Calculated properties

YNbO4 (yttrium niobate) (space group P2/c) by r²SCAN → total magnetic moment per formula unit 0.00 μB
Mg3W2N6 (space group C2/m) by r²SCAN → total magnetic moment per formula unit 0.00 μB